DFT results

Compound & Space group & Method & Result \\
\hline
ScCu$_3$ & R$\bar{3}$m, no. 166 & r²SCAN & shortest Cu–Cu bond length 2.44 Å; Sc–Cu nearest-neighbor distance 2.83 Å \\
K5AgSb2 & R-3m & r²SCAN+rVV10 & Ag–Sb nearest-neighbor distance 2.66 Å; K–Sb nearest-neighbor distance 3.49 Å; K–Ag nearest-neighbor distance 3.57 Å; shortest K–K bond length 3.71 Å \\
AuZn$_{12}$Ga$_6$ & R$\bar{3}$, no. 148 & r²SCAN & Au–Zn nearest-neighbor distance 2.56 Å; Zn–Ga nearest-neighbor distance 2.56 Å \\
Nd$_5$Cu$_5$O$_{13}$ & P2/m, no. 10 & r²SCAN & Cu–O nearest-neighbor distance 1.88 Å; Nd–O nearest-neighbor distance 2.48 Å \\
CrVO$_2$Cl$_2$ & Pmm2, no. 25 & r²SCAN+U+rVV10 & Cr–O nearest-neighbor distance 1.96 Å; V–O nearest-neighbor distance 1.98 Å; Cr–Cl nearest-neighbor distance 2.33 Å; V–Cl nearest-neighbor distance 2.36 Å \\
Ga$_3$AsTe$_3$ & Pmn2$_1$, no. 31 & r²SCAN+rVV10 & Ga–As nearest-neighbor distance 2.45 Å; Ga–Te nearest-neighbor distance 2.56 Å \\
TlNiSO$_4$ & P2$_1$/m, no. 11 & r²SCAN+U & S–O nearest-neighbor distance 1.46 Å; Ni–O nearest-neighbor distance 2.00 Å; Tl–Ni nearest-neighbor distance 2.76 Å \\
Na$_5$Np$_3$O$_{12}$ & P$\bar{6}$2m, no. 189 & r²SCAN & Np–O nearest-neighbor distance 1.87 Å; Na–O nearest-neighbor distance 2.31 Å \\
ScGaAl & P$\bar{6}$m2, no. 187 & r²SCAN & Ga–Al nearest-neighbor distance 2.51 Å; Sc–Al nearest-neighbor distance 2.99 Å \\
RhPd$_2$Cu$_5$ & I4/mmm, no. 139 & r²SCAN & shortest Cu–Cu bond length 2.51 Å; Rh–Cu nearest-neighbor distance 2.51 Å; Pd–Cu nearest-neighbor distance 2.59 Å \\
LiIn$_2$PuI$_6$ & R3, no. 146 & r²SCAN+U & Li–I nearest-neighbor distance 2.97 Å; Pu–I nearest-neighbor distance 3.09 Å; In–I nearest-neighbor distance 3.45 Å \\
MgAu$_6$Al$_5$ & Cmmm, no. 65 & r²SCAN & Au–Al nearest-neighbor distance 2.71 Å; Mg–Au nearest-neighbor distance 2.81 Å \\
Ni$_2$IrPd & P4/mmm, no. 123 & r²SCAN & Ni–Ir nearest-neighbor distance 2.56 Å; Ni–Pd nearest-neighbor distance 2.63 Å \\
Nb$_2$WS$_6$ & C2/m, no. 12 & r²SCAN+rVV10 & Nb–S nearest-neighbor distance 2.38 Å; W–S nearest-neighbor distance 2.45 Å \\
AgCu$_2$Se$_2$ & P$\bar{3}$m1, no. 164 & r²SCAN+rVV10 & Cu–Se nearest-neighbor distance 2.33 Å; Ag–Cu nearest-neighbor distance 2.74 Å \\
SrLaMnWO$_6$ & I$\bar{4}$, no. 82 & r²SCAN+U & W–O nearest-neighbor distance 1.90 Å; Mn–O nearest-neighbor distance 2.10 Å; La–O nearest-neighbor distance 2.44 Å; Sr–O nearest-neighbor distance 2.60 Å \\
RaReF$_6$ & R$\bar{3}$m, no. 166 & r²SCAN & Re–F nearest-neighbor distance 1.96 Å; Ra–F nearest-neighbor distance 2.86 Å \\
ScMn$_2$B$_6$ & Immm, no. 71 & r²SCAN & shortest B–B bond length 1.71 Å; Mn–B nearest-neighbor distance 2.05 Å; Sc–B nearest-neighbor distance 2.68 Å \\
Bi$_2$CdTcO$_6$ & R3, no. 146 & r²SCAN & Tc–O nearest-neighbor distance 2.03 Å; Cd–O nearest-neighbor distance 2.20 Å; Bi–O nearest-neighbor distance 2.31 Å \\
C$_{12}$H$_{12}$Cu$_2$O$_4$S$_4$ & P2$_1$/c, no. 14 & r²SCAN+rVV10 & H–C nearest-neighbor distance 1.09 Å; C–O nearest-neighbor distance 1.25 Å; shortest C–C bond length 1.40 Å; C–S nearest-neighbor distance 1.79 Å; Cu–O nearest-neighbor distance 1.99 Å \\
Nb$_3$MnB$_7$ & Cmcm, no. 63 & r²SCAN & shortest B–B bond length 1.70 Å; Mn–B nearest-neighbor distance 2.16 Å; Nb–B nearest-neighbor distance 2.38 Å \\
ErNiBC & P4/nmm, no. 129 & r²SCAN & B–C nearest-neighbor distance 1.49 Å; Ni–B nearest-neighbor distance 2.08 Å; Er–C nearest-neighbor distance 2.39 Å \\
LaHfNbIr$_2$ & I$\bar{4}$m2, no. 119 & r²SCAN & Hf–Ir nearest-neighbor distance 2.63 Å; Nb–Ir nearest-neighbor distance 2.63 Å; La–Ir nearest-neighbor distance 3.45 Å \\
Ca$_2$Au$_2$Ga$_3$ & C2/m, no. 12 & r²SCAN & shortest Ga–Ga bond length 2.68 Å; Au–Ga nearest-neighbor distance 2.69 Å; Ca–Au nearest-neighbor distance 3.06 Å \\